Simulation summary

Na₉GdGe₄S₁₂ (C2, #5) by r2SCAN => μ_Gd 6.97 Bohr magnetons
C14 CaAl₂ by r2SCAN => plasma frequency 4.68 eV, RMS Fermi velocity 6.15 ×10⁵ m/s, product of resistivity and mean free path 14.6 ×10⁻¹⁶ Ω m², lowest free-carrier plasma energy 4.05 eV, Drude plasma energy (maximum over directions) 4.96 eV, best-axis ρλ 13.5 ×10⁻¹⁶ Ω m²
PbGe₂Br₆ (C2/m, #12) by PBEsol (remark: doubtful: it relaxed to a cell whose proportions differ from the given one's by over 8%) => theoretical Eg 2.58 eV
Fe₆CN₂ (P-31m, #162), at 10 GPa by rSCAN => net magnetic moment μ 1.21 μB/atom
Li₂H₄O₂BrI (Pmm2, #25), -1% axial strain in the [001] direction by PBEsol => frequency of the lowest Γ-point optical mode (negative values denote imaginary frequencies) 43.20 1/cm, average ε∞ 3.290, static refractive index n(0) averaged over directions 1.814
CaLaCrVO₆ (Pc, #7) by HSE06 => theoretical Eg 2.76 eV
NiZnAl₂ (P4₂/mnm, #136) by r2SCAN => shear modulus 69 GPa, Young's modulus (Y) 173 GPa
TaCo9Al2 (P4/mmm) by r2SCAN => interband contribution to ε2 at 0.5 eV 67, interband contribution to ε2 at 0.75 eV 38, interband contribution to ε2 at 1 eV 27, interband contribution to ε2 at 1.25 eV 31, interband contribution to ε2 at 1.5 eV 31, interband contribution to ε2 at 2 eV 24
Hf₃VRh₄ (I4/mmm, #139) by PET-OMat-S (machine-learned potential) => G_VRH 45.33 GPa, Hill Young's modulus EH 125.5 GPa, elastic stiffness constant C11 236.1 GPa, elastic stiffness constant C12 135.0 GPa, elastic stiffness constant C13 165.0 GPa, elastic stiffness constant C33 234.9 GPa
Ba2Ca3Si7 (P-62m) by r2SCAN => principal component of the electric field gradient at the barium site -4.06 ×10²¹ V/m², (Vxx − Vyy)/Vzz at the Ba site 0.00, magnitude of the Ba quadrupole coupling constant 23.2 MHz, frequency of the uppermost Ba NQR line 11.6 MHz, principal component of the electric field gradient at the calcium site 0.36 ×10²¹ V/m², (Vxx − Vyy)/Vzz at the Ca site 0.75
Ni₃Rh₄Ir (C2/m, #12) by r2SCAN => average QTAIM atomic volume of Ni 10.4 Å³, average QTAIM atomic volume of Rh 14.0 Å³, average QTAIM atomic volume of Ir 15.4 Å³
WMoSe₄ (P-6m2, #187) by r²SCAN+rVV10 => square root of the per-axis mean-square displacement (MSD) of W at 298 K 0.067 Å, square root of the per-axis mean-square displacement (MSD) of Mo at 298 K 0.069 Å, square root of the per-axis mean-square displacement (MSD) of Se at 298 K 0.076 Å
Ca6Bi3P (P21/c) by r²SCAN+rVV10 => number of 6s electrons per bismuth atom in filled states 1.8, normalized first moment of the occupied Bi 6s projected density of states about the VBM -9.82 eV, number of 6p electrons per bismuth atom in filled states 4.9, normalized first moment of the occupied Bi 6p projected density of states about the VBM -1.20 eV, number of 3p electrons per phosphorus atom in filled states 5.0, normalized first moment of the occupied P 3p projected density of states about the VBM -1.84 eV
CuPt-ordered GaAlAs2 (R3m) by r2SCAN => maximum polar-mode LO frequency ωLO 385 1/cm
NiCo₂Sn₂ (P3m1, #156) by LDA (VWN) => theoretical Eg 0.00 eV
PdTiO₄ (I4₁md, #109), point defect v_Ti, Δμ from equilibrium with the host's decomposition products by r²SCAN with HSE06 band edges => charge-state +1 formation energy (EF at the VB maximum) 3.60 eV, charge-state 0 formation energy (EF at the VB maximum) 4.68 eV, charge-state -1 formation energy (EF at the VB maximum) 5.81 eV, charge-state -3 formation energy (EF at the VB maximum) 8.36 eV, charge-state -4 formation energy (EF at the VB maximum) 9.90 eV